{"formula": "LaCrO3 (lanthanum chromite)", "sg": "R-3c", "xc": "r²SCAN+U", "magnetic moment [μB per atom]": 0.0}
{"formula": "V2MoNi", "sg": "P4/mmm", "xc": "DFT (r2SCAN)", "magnetic moment [μB per atom]": 0.4}
{"formula": "CeHI2", "sg": "P63/mmc", "xc": "SCAN+rVV10", "magnetic moment [μB per atom]": 0.2}
{"formula": "K6O3Cl", "sg": "P21/m", "xc": "r²SCAN+rVV10", "magnetic moment [μB per atom]": 0.1}
{"formula": "Cu2Pb4S2Se3", "sg": "C2/m", "xc": "DFT (r2SCAN)", "magnetic moment [μB per atom]": 0.0}
{"formula": "NbNi7 intermetallic", "sg": "Fm-3m", "xc": "DFT (r2SCAN)", "magnetic moment [μB per atom]": 0.3}
{"formula": "Co3Ni2Si5", "sg": "P4/mmm", "xc": "DFT (PBEsol)", "magnetic moment [μB per atom]": 0.1}
{"formula": "hexagonal dicobalt germanide", "sg": "P63/mmc", "xc": "DFT (r2SCAN)", "magnetic moment [μB per atom]": 0.0}
{"formula": "KLa4O4Te3Tl", "sg": "P4/mmm", "xc": "DFT (r2SCAN)", "magnetic moment [μB per atom]": 0.0}
{"formula": "FeB2 (iron diboride)", "sg": "Pnma", "xc": "DFT (r2SCAN)", "magnetic moment [μB per atom]": 0.0}
{"formula": "nickel hafnium zirconium sulfide Ni2HfZrS6", "sg": "C2/m", "xc": "r²SCAN+rVV10", "magnetic moment [μB per atom]": 0.0}
{"formula": "Hf3FeCo8 intermetallic", "sg": "R3m", "xc": "DFT (r2SCAN)", "magnetic moment [μB per atom]": 1.1}
{"formula": "V2FePt6 intermetallic", "sg": "P-62m", "xc": "DFT (r2SCAN)", "magnetic moment [μB per atom]": 0.0}
{"formula": "Al2As2EuO7", "sg": "R32", "xc": "DFT (r2SCAN)", "magnetic moment [μB per atom]": 0.6}
{"formula": "1T-SSeTi", "xc": "r²SCAN+rVV10", "magnetic moment [μB per atom]": 0.0}
{"formula": "Al2CoIr2MgTi2", "sg": "P-4m2", "xc": "DFT (r2SCAN)", "magnetic moment [μB per atom]": 0.0}
{"formula": "Ta2Co3Rh3 intermetallic", "sg": "Pmmm", "xc": "DFT (r2SCAN)", "magnetic moment [μB per atom]": 0.4}
{"formula": "MnSO4", "sg": "F-43m", "xc": "r²SCAN+U", "magnetic moment [μB per atom]": 0.0}
{"formula": "Ca8PdZn2", "sg": "C2/m", "xc": "DFT (r2SCAN)", "magnetic moment [μB per atom]": 0.0}
{"formula": "BCuHg2Se4", "sg": "I-42m", "xc": "DFT (r2SCAN)", "magnetic moment [μB per atom]": 0.0}
{"formula": "scandium silicide ScSi3", "sg": "Cmcm", "xc": "DFT (PBEsol)", "magnetic moment [μB per atom]": 0.0}
{"formula": "Al2MgMnRh2Ti2", "sg": "P-4m2", "xc": "DFT (r2SCAN)", "magnetic moment [μB per atom]": 0.0}
{"formula": "C6O3N6", "sg": "P63/m", "xc": "r²SCAN+D4", "magnetic moment [μB per atom]": 0.0}
{"formula": "potassium zirconium tin fluoride KZrSnF7", "sg": "Pmna", "xc": "PBE0", "magnetic moment [μB per atom]": 0.0}